According to r2SCAN+rVV10, La3SiN [Pnma] has a field gradient Vzz (Si) of 1.73 ×10²¹ V/m², a field gradient's asymmetry (Si) of 0.21, a field gradient Vzz (N) of -0.42 ×10²¹ V/m², a field gradient's asymmetry (N) of 0.56, a quadrupole coupling size (N) of 0.208 MHz and a highest NQR line (N) of 0.185 MHz.
According to DFT-r2SCAN, Zn3AgHf8 [P4/mmm] has a field gradient Vzz (Ag) of -6.98 ×10²¹ V/m² and a field gradient's asymmetry (Ag) of 0.00.
At the DFT-r2SCAN level, Pd8AlSn2 [Immm] shows a field gradient Vzz (Al) of -0.50 ×10²¹ V/m², a field gradient's asymmetry (Al) of 0.29, a quadrupole coupling size (Al) of 1.76 MHz, a highest NQR line (Al) of 0.519 MHz, a field gradient Vzz (Sn) of -4.19 ×10²¹ V/m² and a field gradient's asymmetry (Sn) of 0.02.
According to r2SCAN+U, GdMn2O5 [Pbam] has a field gradient Vzz (Gd) of 11.9 ×10²¹ V/m², a field gradient's asymmetry (Gd) of 0.31, a quadrupole coupling size (Gd) of 365 MHz and a highest NQR line (Gd) of 186 MHz.
According to DFT-r2SCAN, InPd5LaP2 [P4/mmm] has a field gradient Vzz (La) of -4.43 ×10²¹ V/m², a field gradient's asymmetry (La) of 0.00, a quadrupole coupling size (La) of 22.1 MHz, a highest NQR line (La) of 4.73 MHz, a field gradient Vzz (In) of 0.47 ×10²¹ V/m² and a field gradient's asymmetry (In) of 0.00.
According to DFT-r2SCAN, Ru3FeLa2 [R-3m] has a field gradient Vzz (Ru) of -8.48 ×10²¹ V/m², a field gradient's asymmetry (Ru) of 0.22, a quadrupole coupling size (Ru) of 94.3 MHz and a highest NQR line (Ru) of 28.0 MHz.
At the DFT-r2SCAN level, Pd8Sb2P [C2/m] shows a field gradient Vzz (Sb) of 5.27 ×10²¹ V/m², a field gradient's asymmetry (Sb) of 0.74, a quadrupole coupling size (Sb) of 69.2 MHz, a highest NQR line (Sb) of 19.1 MHz, a field gradient Vzz (P) of 4.15 ×10²¹ V/m² and a field gradient's asymmetry (P) of 0.30.
At the r2SCAN+rVV10 level, GdHBrF [R-3m] shows a field gradient Vzz (Gd) of 6.13 ×10²¹ V/m², a field gradient's asymmetry (Gd) of 0.00, a quadrupole coupling size (Gd) of 188 MHz, a highest NQR line (Gd) of 94.2 MHz, a field gradient Vzz (H) of -0.50 ×10²¹ V/m² and a field gradient's asymmetry (H) of 0.00.